Calculated properties

## CrCo3S4 (space group #215)
PBEsol+DMFT results
γ: 21.608 mJ/(mol K²)

## Rh2CuAl3 (space group #123)
PBEsol+DMFT results
γ: 3.564 mJ/(mol K²)

## orthorhombic GdVO3
r2SCAN, quasi-harmonic to first order, at constant pressure, with the electrons' part, if any results
r2SCAN-calculated heat capacity Cp at 300 K: 101.0 J/(mol K)
lab value: heat capacity 98.4 J/(mol K) (298 K)

## Rb4NaPu3O8 (space group #166)
r2SCAN results
energy above the hull (EAH): 0.0 meV per atom
atomisation energy per atom: 4.84 eV per atom
N(EF): 0.55 per eV per atom
band value of the electronic specific heat coefficient: 20.8 mJ/(mol K²)
D_calc: 7.15 g/cc
energy of formation including the spin-orbit interaction: -2.570 eV per atom